Calculated properties

With r2SCAN with HSE06 band edges, we obtain for Ta on Rh's site in Sr2RhTaO6 (space group I4/m) (remark: further charges may be stable) a spectral width of the emission at T = 300 K (h⁺ capture, initial q = +1) of 0.63 eV.

Calculations on the Sc-Pd-Sn compound Sc2Pd3Sn (space group P-3m1) with DFT-r2SCAN (remark: metallic, and in good metals electrons carry most of the heat) yield a bulk-to-shear modulus ratio of 3.43, a longitudinal wave speed c_L of 4.67 km s⁻¹, a transverse wave speed c_T of 2.14 km s⁻¹, an average elastic wave velocity v_m of 2.41 km s⁻¹, a Debye temp. of 276 K and a glass limit of κ_lat of 0.74 W/mK.

With DFT-r2SCAN, we obtain for the gadolinium indium germanide Gd2InGe2 (space group P4/mbm) an electric field gradient (EFG) V_zz at gadolinium nuclei of 10.0 ×10²¹ V/m², an EFG asymmetry parameter η at the Gd site of 0.46, a magnitude of e²qQ/h at the Gd site of 308 MHz, a Gd NQR frequency ν_NQR (highest line) of 159 MHz, an electric field gradient (EFG) V_zz at indium nuclei of -8.46 ×10²¹ V/m² and an EFG asymmetry parameter η at the In site of 0.00.

Calculations on AsBiK6 (space group P-6m2) (-1% equibiaxial strain in (10-10)) with SCAN+rVV10 yield an elastic strain energy of 0.580 meV per atom and a mean in-plane stress σ_∥ (positive = tensile) of -0.298 GPa.

Calculations on Cs3MnBr5 (space group I4/mcm) with r2SCAN+U+rVV10 shifted to the HSE06 gap yield a refractive index in the long-wavelength limit of 1.72, an ε_inf of 2.96, a real refractive index (589 nm) of 1.75, a Δn (long-wavelength limit) of 0.001, a birefringence (λ = 589 nm) of 0.001 and an Abbe number of 35.

With r2SCAN+rVV10 with HSE06 band edges, we obtain for a P vacancy (V_P) in Ge2P2S6 (space group Pc) (2a (0.83, 0.14, 0.23), allowed μ_i giving the lowest defect ΔH_f) (remark: further charges may be stable) a defect formation energy at the valence band maximum (q = -3) of 6.49 eV.

With DFT-r2SCAN, we obtain for Y5Cu4Ag (space group P4/mmm) a resistivity–mean free path product along the worst axis of 15.8 ×10⁻¹⁶ Ω m².

Calculations on the WSeTe/HfSeS vdW heterojunction with HSE06 with r2SCAN's spin-orbit shift (remark: unreliable, as it has next to no gap) yield a computed energy gap of HfSeS of 1.41 eV and a computed energy gap of WSeTe of 1.49 eV.

Calculations on the Nb-Fe-Rh compound NbFeRh2 (space group P4/mmm) with DFT-r2SCAN yield a distance between the nearest iron and rhodium atoms of 2.70 Å and a distance between the nearest niobium and rhodium atoms of 2.70 Å.

With r2SCAN+rVV10, we obtain for the potassium niobium sulfide K4Nb2S11 (space group Pca21) a distance to the convex hull of 0.0 meV per atom, a cohesive energy of 4.09 eV/atom and a density of 2.67 g/cm^3.

With DFT-r2SCAN, we obtain for Hf2Cu4ZnAl (space group P-3m1) a CIELAB lightness L* of 75, a CIELAB a* (+ red, − green) of -2, a colour coordinate b* of 0.00 and a CIELAB chroma C* of 2.

Calculations on ordered CaS0.2Te0.8 (space group I-4m2) with DFT-PBEsol yield a min. optical phonon freq. at Γ (imag. as negative) of 23.22 1/cm, an average high-frequency dielectric constant of 4.958, a static refractive index n(0) averaged over directions of 2.227 and a refractive index difference n_e − n_o of -0.042.